Formula & Symmetry & Case & Functional & Remark & Result \\
\hline
SrMn$_3$As$_3$ & P6$_3$/m, #176 & - & r2SCAN meta-GGA & - & average volume per atom 20.6 Å3/atom \\
NiAl(110)/rutile-type GeO$_2$(110) interface & - & - & r2SCAN+rVV10 & - & interfacial distance 1.39 angstrom \\
Ag2AlMnS4 & I-4, #82 & - & r2SCAN meta-GGA & - & first-neighbor distance r(Al–S) 2.26 angstrom; first-neighbor distance r(Mn–S) 2.35 angstrom; first-neighbor distance r(Ag–S) 2.53 angstrom \\
CaInO6I & P312 & - & PET-MAD-S 1.6 (machine-learned potential) & - & average volume per atom 13.7 Å3/atom \\
Se$_2$S & C2, #5 & - & r2SCAN meta-GGA & signs depend on the cell's orientation & second-order nonlinear coefficient d$_{16}$ -122 pm/V; second-order nonlinear coefficient d$_{22}$ 44.8 pm/V; second-order nonlinear coefficient d$_{23}$ -27.8 pm/V; second-order nonlinear coefficient d$_{14}$ -9.17 pm/V \\
Co4ZnGa3 & R-3m & - & r2SCAN meta-GGA & - & volume dependence of the magnetic moment, ∂ln m/∂ln V 7.73; bulk modulus of elasticity 160 GPa \\
CdBeS2 & Pmc21 & - & r2SCAN meta-GGA & - & formation energy relative to the convex hull 63 meV/atom; cohesive energy 3.65 eV/atom; theoretical density 4.00 g cm⁻³ \\
MgSc2HfO6 & R-3 & - & HSE06 hybrid DFT & - & ΔH$_f$ -3.48 eV/atom \\
niocalite (Ca$_7$NbSi$_4$O$_{17}$F) & - & (11$\bar{1}$) facet, terminated by half a plane of O over Ca, from the bulk band edges & HSE06 hybrid DFT & - & surface IP 7.04 eV \\
PtAgAuZn & P4mm, #99 & - & r2SCAN meta-GGA & - & Pt 5d partial density of states at the Fermi level per eV per Pt atom 0.27; Ag 4d partial density of states at the Fermi level per eV per Ag atom 0.050; Au 5d partial density of states at the Fermi level per eV per Au atom 0.060; Zn 3d partial density of states at the Fermi level per eV per Zn atom 0.008 \\
SrHgPb & P6$_3$mc, #186 & neutral Pb vacancy (V$_{\mathrm{Pb}}$), μ_Pb at the Pb-rich limit & r2SCAN meta-GGA & - & E$_{form}$ 1.06 eV \\
manganese disilicide & Fddd, #70 & - & r2SCAN meta-GGA & - & net spin moment 0.00 μB per atom \\
Ca$_3$Al$_2$P$_4$ & C2/c, #15 & Ni-on-Al substitution (Ni$_{\mathrm{Al}}$) & r2SCAN with HSE06 band edges & - & number of unpaired electrons in the +1 charge state 2; number of unpaired electrons in the -1 charge state 2; number of unpaired electrons in the -2 charge state 1; number of unpaired electrons in the -3 charge state 0.00 \\
Y$_2$Co$_2$Ga & C2/c, #15 & - & r2SCAN meta-GGA & - & bulk modulus B 84 GPa \\
LuHI & R$\bar{3}$m, #166 & - & r2SCAN+rVV10 & - & average volume per atom 21.6 Å3/atom \\
LaFe & R-3m & - & r2SCAN+rVV10 & - & ΔH$_f$ 0.22 eV/atom \\
CaAg2Zn & Pnma & - & r2SCAN meta-GGA & - & ρ × λ (worst axis) 20.7 ×10⁻¹⁶ Ω m² \\
RbAlS2 & Ama2 & - & PET-MAD-S 1.6 (machine-learned potential) & - & average volume per atom 32.0 Å3/atom \\
Zr10Si3Sb3 & P-62m & - & r2SCAN meta-GGA & - & ρ × λ (worst axis) 50.3 ×10⁻¹⁶ Ω m² \\
LiThBiS & P4/nmm, #129 & - & r2SCAN meta-GGA & - & energy spacing of the two uppermost valence bands 0.00 eV \\
Sr3Al3N5 & P-1 & electrons & r2SCAN + SOC & - & thermoelectric power (TEP) at room temperature with doping of 1e+18 per cubic centimetre -356 uV/K; thermoelectric power (TEP) at room temperature with doping of 1e+19 per cubic centimetre -171 uV/K; thermoelectric power (TEP) at room temperature with doping of 1e+20 per cubic centimetre -49 uV/K; thermoelectric power (TEP) at room temperature with doping of 1e+21 per cubic centimetre -29 uV/K \\
K3Ac(BO3)2 & P-3m1 & - & r2SCAN + SOC & - & valence-band spin splitting 0.00 meV; valence-band spin-splitting strength α$_v$ 0.00 eV Å; conduction-band spin splitting 0.00 meV; k-linear conduction-band spin-splitting coefficient 0.00 eV Å \\
WRu$_3$ & Pmmn, #59 & - & r2SCAN meta-GGA & - & interband ε$_2$ averaged over 800–2500 nm 56 \\
C7H5CaNO5 & P21/c, No. 14 & - & r2SCAN + SOC & - & electronic band gap at the r2SCAN+SOC level 4.00 eV \\
Pd5CuAl6 & Cmmm & - & r2SCAN meta-GGA & - & L* 68; CIELAB a* 32; b* (CIELAB color) -2; CIE 1976 a,b chroma 32 \\
RbAu$_2$F$_8$ & P$\bar{1}$, #2 & - & r2SCAN meta-GGA & - & first-neighbor distance r(Au–F) 1.90 angstrom; first-neighbor distance r(Rb–F) 2.88 angstrom \\
CrVTe4 & C2/m & - & r2SCAN + SOC & - & spin magnetization μ₀M 0.30 T \\
Ti$_2$Be$_2$C$_3$ & P6$_3$/mmc, #194 & (0001) facet & r2SCAN meta-GGA & - & specific surface energy 1.86 J m-2 \\
Ca5Al2 & P21/m & - & r2SCAN meta-GGA & - & net spin moment 0.00 μB per atom \\
Fe(110)/anatase-type TiO$_2$(101) interface & - & - & r2SCAN+rVV10 & this method failed a lab check: a work of adhesion's change between two substrates & W$_{sep}$ 1.70 J m-2; min(W$_{sep}$, 2γ_metal) 1.70 J m-2; Young's contact angle 114 ° \\
RbTlCl3 & R-3 & - & r2SCAN + SOC & - & valence-band spin splitting 0.00 meV; valence-band spin-splitting strength α$_v$ 0.00 eV Å; conduction-band spin splitting 0.00 meV; k-linear conduction-band spin-splitting coefficient 0.00 eV Å \\
Y3InC & Pm-3m & - & r2SCAN meta-GGA & - & ε$_2$^inter(3 eV) 16; ε$_2$^inter(5 eV) 7.2 \\